First-principles data

crystal & symmetry & system & theory & remark & result & experimental value \\
\hline
hafnium aluminum boride (Hf₂AlB₆) & P6/mmm, #191 & - & r2SCAN, harmonic & - & high-to-low edge ratio of the lowest-lying vibrational band gap at the r2SCAN level (1 if no gap opens) 1.13; r2SCAN ZPE 90.5 meV atom⁻¹; lattice vibrational entropy (r2SCAN, T = 298 K) 122.4 J/(mol K) & - \\
bismuth arsenide (BiAs) & Fm3̄m, #225 & - & r2SCAN+rVV10 & - & E_hull 51 meV atom⁻¹; E_coh 2.80 eV/atom; N(E_F) 0.04 per eV per atom; band value of the electronic specific heat coefficient 0.18 mJ/(mol K²); D_calc 8.90 g/cm³; formation energy E_f calculated with spin–orbit coupling (SOC) 0.068 eV/atom & - \\
lithium plutonium cobalt phosphide (LiPuCo₂P₂) & P3̄m1, #164 & - & r²SCAN & - & E_hull 10 meV atom⁻¹; E_coh 4.36 eV/atom; N(E_F) 0.42 per eV per atom; band value of the electronic specific heat coefficient 6.00 mJ/(mol K²); D_calc 8.82 g/cm³; formation energy E_f calculated with spin–orbit coupling (SOC) -0.852 eV/atom & - \\
tungsten molybdenum carbide (WMo₃C₄) & Pmn2₁, #31 & - & PBEsol+DMFT & - & γ_el 3.768 mJ/(mol K²) & - \\
intermetallic Zr₃Ru₂Sn₃ & P6̄2m, #189 & - & PBEsol+DMFT & - & γ_el 8.736 mJ/(mol K²) & - \\
potassium hafnium telluride (KHf₂Te₄) & C2/m, #12 & - & r2SCAN+rVV10 & - & E_hull 0.0 meV atom⁻¹; E_coh 4.53 eV/atom; N(E_F) 0.37 per eV per atom; band value of the electronic specific heat coefficient 6.02 mJ/(mol K²); D_calc 6.29 g/cm³; formation energy E_f calculated with spin–orbit coupling (SOC) -1.046 eV/atom & - \\
melt-quenched amorphous B₁₅.₈Si₁₄Ge₆.₁O₆₄ & - & - & r2SCAN+rVV10 & a learned potential made the glass; the cells have voids & vibrational contribution to the entropy at 300 K 1.80 k_B per atom; zero point energy E_ZP 111 meV atom⁻¹ & - \\
intermetallic Ca₂Ir₇Al₁₂ & P6̄, #174 & - & r²SCAN & - & E_hull 56 meV atom⁻¹; E_coh 5.47 eV/atom; N(E_F) 0.33 per eV per atom; band value of the electronic specific heat coefficient 16.2 mJ/(mol K²); D_calc 8.50 g/cm³; formation energy E_f calculated with spin–orbit coupling (SOC) -0.829 eV/atom & - \\
hafnium cobalt boride (HfCo₂B₂) & I4/mmm, #139 & (100) facet, 5.1 Å slab & PBEsol+DMFT & - & γ_el 11.775 mJ/(mol K²) & - \\
GaAl₂N₂Sb & P2₁, #4 & - & r²SCAN & - & minimum optical phonon frequency ω_min at the Γ point (imaginary modes negative) 108.5 cm⁻¹; mean coefficient of linear thermal expansion at T = 300 K 4.516 ×10⁻⁶ K⁻¹; Grüneisen γ(300 K) 0.801; constant-pressure heat capacity (Cp) at 300 K 117.00 J/(mol K); entropy S at T = 298.15 K 120.66 J/(mol K) & - \\
WVTe4 & Amm2 & - & PBEsol+DMFT & - & γ_el 19.296 mJ/(mol K²) & - \\
rubidium silver selenide (RbAgSe₄) & P2₁2₁2₁, #19 & - & r2SCAN+rVV10 & - & molar heat capacity at constant volume at 50 K 77.4 J/(mol K); molar heat capacity at constant volume at 100 K 117.6 J/(mol K); molar heat capacity at constant volume at 200 K 139.2 J/(mol K); molar heat capacity at constant volume at 298 K 144.6 J/(mol K); molar heat capacity at constant volume at 600 K 148.2 J/(mol K); molar heat capacity at constant volume at 1000 K 149.4 J/(mol K) & - \\
Au₅Sn phase & - & - & r²SCAN & - & relative volume change upon formation from the pure elements -4.27 %; energy of formation ΔE_f -16.14 kJ/mol; E(compound) − E(competing phases) 21.0 kJ/mol; elastic modulus 48.6 GPa; B_0 130 GPa; shear modulus G 17 GPa & - \\
intermetallic PtAg₃ & P4/mmm, #123 & - & GGA-PBEsol & - & minimum optical phonon frequency ω_min at the Γ point (imaginary modes negative) 75.82 cm⁻¹; mean coefficient of linear thermal expansion at T = 300 K 13.75 ×10⁻⁶ K⁻¹; Grüneisen γ(300 K) 2.456; constant-pressure heat capacity (Cp) at 300 K 100.84 J/(mol K); entropy S at T = 298.15 K 162.24 J/(mol K) & - \\
Au₇Ga₂ alloyed with Pd at 4 of 21 Au positions and Zn at 2 of 6 Ga positions & - & - & r²SCAN & - & relative volume change upon formation from the pure elements -2.79 %; energy of formation ΔE_f -0.192 eV/atom; E(compound) − E(competing phases) 0.050 eV/atom & - \\
Zr₄Ti₄SiGe₃ & I4mm, #107 & - & PBEsol+DMFT & - & γ_el 32.36 mJ/(mol K²) & - \\
intermetallic ZrTi₃Zn₄ & P4/mmm, #123 & - & r²SCAN & - & E_hull 38 meV atom⁻¹; E_coh 3.44 eV/atom; N(E_F) 0.22 per eV per atom; band value of the electronic specific heat coefficient 4.08 mJ/(mol K²); D_calc 6.41 g/cm³ & - \\
zirconium titanium boride (ZrTiB₄) & P6/mmm, #191 & - & PBEsol+DMFT & - & γ_el 1.710 mJ/(mol K²) & - \\
intermetallic TiIrIn & C2/m, #12 & - & r²SCAN & - & E_hull 79 meV atom⁻¹; E_coh 5.32 eV/atom; N(E_F) 0.58 per eV per atom; band value of the electronic specific heat coefficient 4.14 mJ/(mol K²); D_calc 10.44 g/cm³; formation energy E_f calculated with spin–orbit coupling (SOC) -0.579 eV/atom & - \\
intermetallic Hf₃RhCu₂ & Cmmm, #65 & - & r²SCAN & - & E_hull 56 meV atom⁻¹; E_coh 5.76 eV/atom; N(E_F) 0.82 per eV per atom; band value of the electronic specific heat coefficient 11.64 mJ/(mol K²); D_calc 12.56 g/cm³; formation energy E_f calculated with spin–orbit coupling (SOC) -0.383 eV/atom & - \\
intermetallic TiV₃ & Fm3̄m, #225 & - & PBEsol+DMFT & - & γ_el 28.124 mJ/(mol K²) & V0.75Ti0.25 (alloy, bcc, Im-3m): Sommerfeld coefficient = 10.6 mJ/(mol K²) (normal state) \\
Fe2Co2Al7 & C2/m & - & PBEsol+DMFT & - & γ_el 39.41 mJ/(mol K²) & - \\
Se2F & P1 & - & r2SCAN+rVV10 & - & molar heat capacity at constant volume at 50 K 27.3 J/(mol K); molar heat capacity at constant volume at 100 K 46.5 J/(mol K); molar heat capacity at constant volume at 200 K 63.0 J/(mol K); molar heat capacity at constant volume at 298 K 68.7 J/(mol K); molar heat capacity at constant volume at 600 K 73.2 J/(mol K); molar heat capacity at constant volume at 1000 K 74.1 J/(mol K) & - \\
B4As3P & P-43m & - & PET-OMAD-S (machine-learned potential) & - & mean coefficient of linear thermal expansion at T = 300 K 3.255 ×10⁻⁶ K⁻¹; Grüneisen γ(300 K) 0.644; constant-pressure heat capacity (Cp) at 300 K 135.04 J/(mol K); entropy S at T = 298.15 K 120.56 J/(mol K) & - \\